Ag3RuCl8 (space group R-3m) was studied in DFT-r2SCAN, where its mean Ru spin moment together with the spin it induces in its surroundings equals 2.68 μ_B.

Cu7As (space group Fm-3m) was studied in DFT-r2SCAN, where its reflectivity for light of wavelength 450 nm equals 65 %, its reflectivity for light of wavelength 550 nm equals 71 %, its reflectivity for light of wavelength 633 nm equals 77 % and its reflectivity for light of wavelength 650 nm equals 78 %.

Within DFT-r2SCAN, Cu6TiGeS8 (space group F-43m) is found to have a Cu 3d partial density of states at the Fermi level per eV per Cu atom of 1.05, a Ti 3d partial density of states at the Fermi level per eV per Ti atom of 0.62, a Ge 4s partial density of states at the Fermi level per eV per Ge atom of 0.007, a Ge 4p partial density of states at the Fermi level per eV per Ge atom of 0.027 and a S 3p partial density of states at the Fermi level per eV per S atom of 0.89.

Within r2SCAN+rVV10, amorphous In56Zn28Al16 oxide (remark: a learned potential made the glass; this method failed its lab check; its conductivities tend to be low) is found to have an Allen–Feldman thermal conductivity κ_AF at T = 100 K of 0.436 W m⁻¹ K⁻¹, an Allen–Feldman thermal conductivity κ_AF at T = 150 K of 0.570 W m⁻¹ K⁻¹, an Allen–Feldman thermal conductivity κ_AF at T = 200 K of 0.662 W m⁻¹ K⁻¹, an Allen–Feldman thermal conductivity κ_AF at T = 250 K of 0.725 W m⁻¹ K⁻¹, an Allen–Feldman thermal conductivity κ_AF at T = 400 K of 0.819 W m⁻¹ K⁻¹ and an Allen–Feldman thermal conductivity κ_AF at T = 500 K of 0.847 W m⁻¹ K⁻¹.

monolayer HfSe2 on RuAl(110) was studied in r2SCAN+rVV10, where its energy per unit area to separate the interface into unrelaxed slabs equals 1.115 J/m², its interfacial spacing equals 2.454 Å, its contact work function equals 4.864 eV and its vacuum level shift on adding the 2D layer equals 0.003 eV.

Within DFT-r2SCAN, ZrCu4Zn (space group F-43m) is found to have a plasma energy ħω_p of 1.7 eV, a square root of the mean-square Fermi velocity of 0.30 ×10⁶ m/s, a logarithmic average phonon frequency ω_log of 16 meV, a root-mean-square phonon energy ħω_2 weighted by electron–phonon coupling of 18 meV, a λ⟨ω²⟩ of 39 meV² and a median phonon energy weighted by α²F(ω)/ω of 16 meV.

ordered Mg0.5Cd0.25Zn0.25S (space group P-4m2) was studied in r2SCAN+D4 (remark: without LO-TO splitting), where its top zone-centre optical mode equals 412 cm-1.

Electrons in Sr-åkermanite (Sr2MgSi2O7) (space group P-421m) was studied in HSE06 + SOC, where its largest ratio of power factor to scattering time at 300 K equals 2.8 ×10¹⁰ W/(m K² s), its largest ratio of power factor to scattering time at 600 K equals 7.8 ×10¹⁰ W/(m K² s) and its largest ratio of power factor to scattering time at 900 K equals 14 ×10¹⁰ W/(m K² s).

ZrTi2S (space group Cmcm) was studied in DFT-r2SCAN, where its average volume per atom equals 16.4 A^3/atom.

TiCo4Ge3 (space group I4/mmm) (biaxially strained by -2.4% in the (001) plane) was studied in DFT-PBEsol, where its perpendicular strain ε_⊥ along the (001) normal equals 4.788 %.

Within DFT (LDA), Sb substituting for Zn in Sr2ZnSi2O7 (space group P-421m) (1 in 4) is found to have a net spin magnetization integrated over the cell of 1 μ_B and a highest spin magnetic moment among all atomic sites of 0.588 μ_B.

Within DFT-r2SCAN, SrScIn4O8 (space group R3m) is found to have a product of resistivity and electron mean free path along the least favourable axis of 47.7 ×10⁻¹⁶ Ω m².